First-principles data

* Fe3Si in Fm-3m: revTPSS unit cell volume (Z = 4) 170.1 Å³, volume per atom 10.63 Å³